MnSbSe<sub>2</sub>I (C2/m), evaluated at temperature T = 300 K; r2SCAN+rVV10; median heat-carrier speed in the most thermally conductive direction 1.3 km s⁻¹; median relaxation time of heat-carrying phonons along the highest-κ direction 5.2 ps
ordered ScSe<sub>0.5</sub>S<sub>0.5</sub> (R3m); r2SCAN; density 4.39 g/cm3; ΔE vs. competing phases 39 meV per atom; cohesion energy 5.36 eV atom⁻¹; electronic density of states at the Fermi level N(E<sub>F</sub>) 0.14 per eV per atom
PdPt<sub>5</sub> (P4/mmm); PBEsol+DMFT; max. long-lived d moment (PM state) 0.078 μ_B; maximum equal-time d-shell moment 0.751 μ_B; m*/m<sub>band</sub> 1.016
Bi<sub>2</sub>CaBa<sub>2</sub> (Cmc2<sub>1</sub>), lithium at the calcium position (LiCa), optimal growth conditions for forming the defect; r2SCAN+rVV10 with HSE06 band edges; formation energy at the VBM for charge state 0 1.24 eV; formation energy at the VBM for charge state -1 1.29 eV
Cs2AgAlF6 (Fm-3m); r2SCAN; density 5.20 g/cm3; ΔE vs. competing phases -21 meV per atom; cohesion energy 4.37 eV atom⁻¹
RuNb<sub>4</sub>(40-1) (C2/m); r2SCAN; surface energy γ 2.40 J/m2
AlCo<sub>3</sub>Y<sub>2</sub> (R-3m); PET-OMat-S (machine-learned potential); enthalpy of formation -0.30 eV atom⁻¹
cubic Co<sub>3</sub>Se<sub>4</sub>; r2SCAN; Se-site V<sub>zz</sub> 1.80 ×10²¹ V/m²; Se-site field-gradient asymmetry parameter 0.00
Ba<sub>3</sub>BO<sub>3</sub>As (P6<sub>3</sub>/mmc), nitrogen at the oxygen position (NO), optimal growth conditions for forming the defect; r2SCAN with HSE06 band edges (remark: further charges may be stable); formation energy at the VBM for charge state 0 1.34 eV; formation energy at the VBM for charge state -1 1.98 eV
SnZnBaSi<sub>2</sub> (I-4m2), keeping the BaZnAlSi<sub>2</sub> lattice; rev-vdW-DF2; density of states within about 0.2 eV of the Fermi energy 0.479 states/eV per atom
La<sub>2</sub>SiCl<sub>2</sub> (P-3m1); r2SCAN+rVV10; E(VB) − E(VB−1) 0.00 eV
Sn<sub>2</sub>NiSc<sub>6</sub> (P-62m); r2SCAN; Fermi-level DOS including spin-orbit effects 0.66 per eV per atom
2H-AlN, germanium–vacancy defect pair (GeAl–VN); r2SCAN (remark: a lower state of Ge_Al–v_N(-3) may be missing); binding energy of the complex (positive if bound) for Ge<sub>Al</sub>′ + V<sub>N</sub>′′ → (Ge<sub>Al</sub>-V<sub>N</sub>)′′′ 3.32 eV
ordered Hf<sub>0.5</sub>Zr<sub>0.5</sub> (Pmma); r2SCAN; L* 82; color coordinate a* -3; yellowness (b*) 1; metric chroma C*<sub>ab</sub> 3
CaBaSi (Pnma), electrons as charge carriers; HSE06 + spin-orbit coupling; highest power factor normalised by the relaxation time at 600 K with a Seebeck coefficient of magnitude no less than 100 microvolts per K 7.8 ×10¹⁰ W/(m K² s)
Rb<sub>4</sub>O<sub>6</sub> (P1); r2SCAN (remark: without LO-TO splitting); highest phonon wavenumber at q = 0 (without LO–TO splitting) 1085 cm⁻¹
Pt<sub>9</sub>FeSc<sub>2</sub> (P4/mmm); r2SCAN; abs(m<sub>spin</sub>) on Fe (SOC) 3.63 μ_B; total spin mag. moment incl. SO coupling 5.19 μB per formula unit
Pt (110) deposited on TlBr (110); r2SCAN+rVV10 (remark: this method failed a lab check: work of separation); interfacial work of separation 1.50 J/m2
Rb2CaPbCl6 (P21/c); r2SCAN+rVV10; DOS-weighted average of E − E<sub>VBM</sub> over occupied Cl 3p states -1.49 eV
Al<sub>3</sub>Ir<sub>2</sub>NiTi<sub>3</sub> (P-62m); r2SCAN; ρλ along the worst axis 147 ×10⁻¹⁶ Ω m²
La<sub>6</sub>Sb<sub>3</sub>Se<sub>2</sub>S (C2/m), [010] axis strained by +3%, remaining dimensions unchanged; CHGNet 0.3.0 (machine-learned potential); strain energy per atom 7.318 meV per atom; uniaxial tensile stress (negative in compression) 2.341 GPa
Sb<sub>2</sub>OSe<sub>2</sub> (C2/m), p-type transport; r2SCAN + spin-orbit coupling (remark: The undoped crystal's own electrons and holes change the coefficient by 10 μV/K or more up to 10¹⁹ per cm³ at 900 K, and the second set's often at heavier doping and lower temperature too. Those values, of which some even have their sign reversed, hang on the gap, and on giving electrons and holes the same relaxation time. r2SCAN usually makes a gap too narrow. HSE06 gives these bands a gap of 1.35 eV); thermoelectric power at 300 K and a carrier density of 1e+18 cm⁻³ 680 μV K⁻¹; thermoelectric power at 300 K and a carrier density of 1e+19 cm⁻³ 482 μV K⁻¹; thermoelectric power at 300 K and a carrier density of 1e+20 cm⁻³ 287 μV K⁻¹; thermoelectric power at 300 K and a carrier density of 1e+21 cm⁻³ 111 μV K⁻¹
GaCuAu<sub>2</sub>Sc<sub>4</sub>(11-20) (R-3m), film 9.4 angstroms in thickness; HSE12s; electron work function 3.72 eV
α-ZrBaF<sub>6</sub>, electrons as charge carriers; HSE06 + spin-orbit coupling (remark: The electrons are so heavy that they may hop rather than move in bands, which the calculation assumes); thermoelectric power at 300 K and a carrier density of 1e+18 cm⁻³ -696 μV K⁻¹; thermoelectric power at 300 K and a carrier density of 1e+19 cm⁻³ -497 μV K⁻¹; thermoelectric power at 300 K and a carrier density of 1e+20 cm⁻³ -301 μV K⁻¹; thermoelectric power at 300 K and a carrier density of 1e+21 cm⁻³ -121 μV K⁻¹
SrCaSi (Pnma), B on Si's site; r2SCAN with HSE06 band edges (remark: further charges may be stable); (2+/0) thermodynamic transition level above the valence band edge 0.26 eV; (2+/0) thermodynamic transition level below the conduction band edge 0.59 eV; acceptor ionization energy (0/1−) 0.67 eV; (0/1−) thermodynamic transition level below the conduction band edge 0.19 eV
DyTmAg2Se4 (Cmm2); r2SCAN; effective hole mass along the crystallographic c axis 0.57 m_e; m*<sub>h</sub>,a 0.58 m_e; b-axis hole mass m<sub>h</sub>,b 0.58 m_e
Zr<sub>3</sub>Hf<sub>2</sub>Sb<sub>3</sub> (P6<sub>3</sub>/mcm); rev-vdW-DF2; density of states within about 0.4 eV of the Fermi energy 0.842 states/eV per atom
RbClO3 (R3m); B3LYP; calculated band-gap energy 7.39 eV
Ti<sub>2</sub>Sb<sub>2</sub>O (I4/mmm); r2SCAN; shear modulus of elasticity 16 GPa; tensile modulus 42 GPa
Cu<sub>3</sub>PtSc<sub>4</sub> (R-3m); r2SCAN; NN Sc–Cu separation 2.77 angstrom; NN Sc–Pt separation 2.81 angstrom
GaCuGeS<sub>4</sub> (I-4); r2SCAN; enthalpy of formation -0.58 eV atom⁻¹
Ba3CaAg4Se2Te2F4 (I4mm), +1.6% biaxial strain in the (001) plane; SCAN+rVV10; strain energy per atom 1.954 meV per atom; mean biaxial stress (tension positive) 0.892 GPa